Simulation summary

Calculations on C22Br14 [C2/m] with r2SCAN+D3(BJ) yield a mean distance from the Br site to its first shell of neighbours of 1.875 Å.